{"compound": "Ga6PtK", "space_group": "P4/nmm", "method": "r²SCAN", "unit cell volume (Z = 2) [Å³]": 315.5}
{"compound": "Al5Pd13", "space_group": "C2/m", "method": "r²SCAN", "cell volume (36 atoms) [Å³]": 520.2}
{"compound": "Ga2Ti6BC", "space_group": "C2/m", "method": "r²SCAN", "unit cell volume [Å³]": 288.3, "number of atoms in the cell": 20, "volume per atom [Å³]": 14.42}
{"compound": "CdBaPH", "space_group": "R-3m", "method": "r²SCAN", "unit-cell volume (hexagonal axes) [Å³]": 559.2, "number of formula units Z": 6}
{"compound": "Zn6SeSTe4", "space_group": "C222", "method": "PBE+D3(BJ)", "unit cell volume [Å³]": 632.4, "number of formula units Z": 2}
{"compound": "Ga2La", "space_group": "P6/mmm", "method": "PET-OMAD-S (machine-learned potential)", "cell volume (Z = 1) [Å³]": 68.94, "volume per atom [Å³]": 22.98}
{"compound": "HgZnLaMg2", "space_group": "Cmcm", "method": "HSE", "cell volume V (20 atoms) [Å³]": 490.1}
{"compound": "ordered In0.5Al0.5P0.5Sb0.5", "space_group": "P3m1", "method": "GGA-PBEsol", "conventional cell volume [Å³]": 107.7, "number of atoms in the cell": 4}
{"compound": "ZnAuPd2Sc4", "space_group": "R-3m", "method": "r²SCAN", "unit cell volume (hexagonal axes, 24 atoms) [Å³]": 442.3}
{"compound": "Sc5Se4S", "space_group": "I4/m", "method": "r²SCAN", "cell volume V [Å³]": 398.0, "number of formula units Z": 2}
{"compound": "AlBAs2", "space_group": "P-4m2", "method": "r²SCAN", "conventional cell volume (4 atoms) [Å³]": 72.54}
{"compound": "FePt4", "space_group": "R-3m", "method": "GGA-PBEsol", "volume of the unit cell (hexagonal axes) [Å³]": 216.8, "number of atoms in the cell": 15}